First-principles data

HSE12s run on A7 elemental antimony finished: electronic DOS in a window of about ±0.2 eV centered on the Fermi energy = 0.053 states/eV per atom
HSE06 run on NbPtCu [P-6m2, hexagonal] finished: electronic DOS in a window of about ±0.2 eV centered on the Fermi energy = 0.572 states/eV per atom, average Fermi velocity = 5.850 10⁵ m/s, Hill shear modulus = 74.66 GPa, VRH Young's modulus = 201.3 GPa, elastic constant C11 = 355.0 GPa, elastic constant C12 = 204.6 GPa
r2SCAN run on Ag2Li2MoO4 [C2/m, monoclinic], on the lattice of Na2Li2MoO4 finished: electronic DOS in a window of about ±0.2 eV centered on the Fermi energy = 0.173 states/eV per atom, spin polarisation in the vicinity of the Fermi level = 49.14 %, highest spin moment of any atom = 0.564 Bohr magnetons
PBEsol run on CaCo2SiSb [I4mm] finished: electronic DOS in a window of about ±0.2 eV centered on the Fermi energy = 0.624 states/eV per atom
r2SCAN+rVV10 run on MoCrGaC [P-3m1, trigonal] finished: electronic DOS in a window of about ±0.2 eV centered on the Fermi energy = 0.682 states/eV per atom
LDA run on ZrTiSe2S2 [P2/m, monoclinic] finished: electronic DOS in a window of about ±0.2 eV centered on the Fermi energy = 0.112 states/eV per atom
SCAN+rVV10 run on ScPt6Cd [P4/mmm, tetragonal], on the lattice of ScPt6Zn finished: electronic DOS in a window of about ±0.2 eV centered on the Fermi energy = 0.649 states/eV per atom
LDA run on Au2Sb3 [P63/mmc, hexagonal], on the lattice of Au2Bi3 finished: electronic DOS in a window of about ±0.2 eV centered on the Fermi energy = 0.520 states/eV per atom
LDA run on InGeBi [Cm, monoclinic] finished: electronic DOS in a window of about ±0.2 eV centered on the Fermi energy = 0.526 states/eV per atom, average Fermi velocity = 10.29 10⁵ m/s
r2SCAN+D3(BJ) run on Pd4Au3Sn2 [C2/m, monoclinic], (010)-oriented surface, 6.2 Å film (remark: doubtful) finished: electronic DOS in a window of about ±0.2 eV centered on the Fermi energy = 0.333 states/eV per atom
OFR2 run on InGeSb2 [R-3m, rhombohedral], on the lattice of InSnSb2 finished: electronic DOS in a window of about ±0.2 eV centered on the Fermi energy = 0.597 states/eV per atom, average Fermi velocity = 8.920 10⁵ m/s
WC run on Zr2N [P-3m1] finished: electronic DOS in a window of about ±0.2 eV centered on the Fermi energy = 1.020 states/eV per atom, average Fermi velocity = 2.533 10⁵ m/s
r2SCAN run on Nb3Al2Mo4 [P-3m1, trigonal], -1.5% uniaxial strain along [1-100] finished: electronic DOS in a window of about ±0.2 eV centered on the Fermi energy = 0.581 states/eV per atom, energy relative to the unstrained structure = 2.050 meV per atom, uniaxial stress (tension positive) = -2.783 GPa
PBEsol run on Zr2BTe [P63/mmc, hexagonal] finished: electronic DOS in a window of about ±0.2 eV centered on the Fermi energy = 0.524 states/eV per atom, Hill shear modulus = 84.47 GPa, VRH Young's modulus = 207.6 GPa, elastic constant C11 = 207.1 GPa, elastic constant C12 = 76.04 GPa, elastic constant C13 = 85.89 GPa
MS1 run on CrPt6Sn [P4/mmm], on the lattice of CrRh6Sn finished: electronic DOS in a window of about ±0.2 eV centered on the Fermi energy = 0.764 states/eV per atom, spin polarisation in the vicinity of the Fermi level = 50.72 %, highest spin moment of any atom = 2.682 Bohr magnetons
r2SCAN run on Mn2AlO6, (10-10) thin film, about 8 Å thick (on the ordered crystal's own axes) finished: electronic DOS in a window of about ±0.2 eV centered on the Fermi energy = 0.268 states/eV per atom, spin polarisation in the vicinity of the Fermi level = 100 %, highest spin moment of any atom = 2.695 Bohr magnetons
PBEsol run on PbSiGe2 [Pmm2], -1.5% biaxial strain in the (001) plane finished: electronic DOS in a window of about ±0.2 eV centered on the Fermi energy = 0.141 states/eV per atom, energy relative to the unstrained structure = 3.455 meV per atom, mean biaxial stress (tension positive) = -1.407 GPa
revTPSS run on In2Te [Fmm2, orthorhombic], +5.4% shear strain between [100] and [010] finished: electronic DOS in a window of about ±0.2 eV centered on the Fermi energy = 0.330 states/eV per atom, average Fermi velocity = 7.057 10⁵ m/s
HSE06 run on Mg8Ag6Sn, (10-11) thin film, about 13 Å thick (on the ordered crystal's own axes) finished: electronic DOS in a window of about ±0.2 eV centered on the Fermi energy = 0.351 states/eV per atom
HISS run on TiRhPtZn [I-4m2, tetragonal], (100)-oriented surface, 10.0 Å film finished: electronic DOS in a window of about ±0.2 eV centered on the Fermi energy = 0.511 states/eV per atom
r2SCAN run on TaWMo2 [Imm2, orthorhombic], (010)-oriented surface, 6.7 Å film finished: electronic DOS in a window of about ±0.2 eV centered on the Fermi energy = 0.937 states/eV per atom
r2SCAN+D3(BJ) run on Sc2O [P63mc, hexagonal] finished: electronic DOS in a window of about ±0.2 eV centered on the Fermi energy = 0.879 states/eV per atom
PBEsol run on SrIrNi [Imma, orthorhombic] finished: electronic DOS in a window of about ±0.2 eV centered on the Fermi energy = 0.714 states/eV per atom, Hill shear modulus = 53.74 GPa, VRH Young's modulus = 141.3 GPa, polycrystalline Poisson's ratio ν (Hill average) = 0.314, polycrystalline P-wave velocity = 4.287 km/s, isotropic aggregate VS = 2.231 km/s
optB88-vdW run on Mo2O2IBr3 [P1, triclinic] (remark: doubtful) finished: electronic DOS in a window of about ±0.2 eV centered on the Fermi energy = 0.480 states/eV per atom, highest spin moment of any atom = 0.905 Bohr magnetons